Calculated properties

When orthorhombic BaSr2As4 (Fdd2) is calculated with r2SCAN+rVV10, the phonon free energy at 50 K is 21 meV/atom, the phonon free energy at 100 K is 15 meV/atom, the phonon free energy at 200 K is -10 meV/atom, the phonon free energy at 298 K is -48 meV/atom, the phonon free energy at 600 K is -207 meV/atom and the phonon free energy at 1000 K is -477 meV/atom.
We ran r2SCAN meta-GGA on tetragonal Nd4Si2O7Se3 (I4_1/amd) and found that its phonon free energy at 50 K is 62 meV/atom, its phonon free energy at 100 K is 60 meV/atom, its phonon free energy at 200 K is 46 meV/atom, its phonon free energy at 298 K is 25 meV/atom, its phonon free energy at 600 K is -77 meV/atom and its phonon free energy at 1000 K is -268 meV/atom.
When rock-salt manganese mononitride is calculated with r2SCAN meta-GGA, the phonon free energy at 50 K is 60 meV/atom, the phonon free energy at 100 K is 59 meV/atom, the phonon free energy at 200 K is 51 meV/atom, the phonon free energy at 298 K is 36 meV/atom, the phonon free energy at 600 K is -48 meV/atom and the phonon free energy at 1000 K is -217 meV/atom.
We ran r2SCAN meta-GGA on monoclinic hydrogen hexatitanate (C2/m) and found that its phonon free energy at 50 K is 95 meV/atom, its phonon free energy at 100 K is 94 meV/atom, its phonon free energy at 200 K is 88 meV/atom, its phonon free energy at 298 K is 75 meV/atom and its phonon free energy at 1000 K is -147 meV/atom.
When Mg2Cd2TeSe3 (C2) is calculated with r2SCAN+rVV10, the phonon free energy at 50 K is 27 meV/atom, the phonon free energy at 100 K is 21 meV/atom, the phonon free energy at 200 K is -3 meV/atom, the phonon free energy at 298 K is -39 meV/atom, the phonon free energy at 600 K is -190 meV/atom and the phonon free energy at 1000 K is -449 meV/atom.
We ran r2SCAN meta-GGA on rhombohedral MnIn4SnS8 (R3m) and found that its phonon free energy at 50 K is 32 meV/atom, its phonon free energy at 100 K is 28 meV/atom, its phonon free energy at 200 K is 9 meV/atom, its phonon free energy at 298 K is -21 meV/atom, its phonon free energy at 600 K is -154 meV/atom and its phonon free energy at 1000 K is -391 meV/atom.
We ran r2SCAN meta-GGA on full-Heusler ScAu2Al and found that its phonon free energy at 50 K is 22 meV/atom, its phonon free energy at 100 K is 14 meV/atom, its phonon free energy at 200 K is -16 meV/atom, its phonon free energy at 298 K is -56 meV/atom, its phonon free energy at 600 K is -225 meV/atom and its phonon free energy at 1000 K is -507 meV/atom.
When AuInCr4S8 (F-43m) is calculated with r2SCAN meta-GGA, the phonon free energy at 50 K is 44 meV/atom, the phonon free energy at 100 K is 41 meV/atom, the phonon free energy at 200 K is 27 meV/atom, the phonon free energy at 298 K is 4 meV/atom, the phonon free energy at 600 K is -107 meV/atom and the phonon free energy at 1000 K is -314 meV/atom.
When rhombohedral Ba3MgIrO6 (R-3c) is calculated with r2SCAN meta-GGA, the phonon free energy at 50 K is 51 meV/atom, the phonon free energy at 100 K is 48 meV/atom, the phonon free energy at 200 K is 35 meV/atom, the phonon free energy at 298 K is 13 meV/atom, the phonon free energy at 600 K is -93 meV/atom and the phonon free energy at 1000 K is -291 meV/atom.
When Na4CoTeO6 (P2/c) is calculated with r2SCAN+U, the phonon free energy at 50 K is 61 meV/atom, the phonon free energy at 100 K is 59 meV/atom, the phonon free energy at 200 K is 50 meV/atom, the phonon free energy at 298 K is 34 meV/atom, the phonon free energy at 600 K is -55 meV/atom and the phonon free energy at 1000 K is -229 meV/atom.
When tetragonal AgGaGeSe4 (I-4) is calculated with r2SCAN+rVV10, the phonon free energy at 50 K is 27 meV/atom, the phonon free energy at 100 K is 21 meV/atom, the phonon free energy at 200 K is -3 meV/atom, the phonon free energy at 298 K is -38 meV/atom, the phonon free energy at 600 K is -188 meV/atom and the phonon free energy at 1000 K is -446 meV/atom.
When tetragonal Ag6TaVS8 (P-4m2) is calculated with r2SCAN+rVV10, the phonon free energy at 50 K is 34 meV/atom, the phonon free energy at 100 K is 28 meV/atom, the phonon free energy at 200 K is 6 meV/atom, the phonon free energy at 298 K is -27 meV/atom, the phonon free energy at 600 K is -168 meV/atom and the phonon free energy at 1000 K is -415 meV/atom.
When tetragonal KNaLaNbO5 (P4/nmm) is calculated with r2SCAN meta-GGA, the phonon free energy at 50 K is 56 meV/atom, the phonon free energy at 100 K is 53 meV/atom, the phonon free energy at 200 K is 41 meV/atom, the phonon free energy at 298 K is 20 meV/atom, the phonon free energy at 600 K is -82 meV/atom and the phonon free energy at 1000 K is -274 meV/atom.
When tetragonal Zr2Ga (I4/mcm) is calculated with r2SCAN meta-GGA, the phonon free energy at 50 K is 28 meV/atom, the phonon free energy at 100 K is 24 meV/atom, the phonon free energy at 200 K is 4 meV/atom, the phonon free energy at 298 K is -27 meV/atom, the phonon free energy at 600 K is -165 meV/atom and the phonon free energy at 1000 K is -409 meV/atom.
We ran r2SCAN meta-GGA on Mg3Ta2O8 (Cmce) and found that its phonon free energy at 50 K is 72 meV/atom, its phonon free energy at 100 K is 71 meV/atom, its phonon free energy at 200 K is 63 meV/atom, its phonon free energy at 298 K is 48 meV/atom, its phonon free energy at 600 K is -33 meV/atom and its phonon free energy at 1000 K is -194 meV/atom.
We ran r2SCAN+rVV10 on CrSbSe3 (P21/m) and found that its phonon free energy at 50 K is 27 meV/atom, its phonon free energy at 100 K is 22 meV/atom, its phonon free energy at 200 K is 0.0 meV/atom, its phonon free energy at 298 K is -33 meV/atom, its phonon free energy at 600 K is -177 meV/atom and its phonon free energy at 1000 K is -428 meV/atom.